DD-RSH-CAM predicts that interstitial Te in Sr3TeS2 (space group Immm) has a (2+/+) CTL above the VBM of 0.23 eV and a (2+/+) CTL below the CBM of 3.04 eV.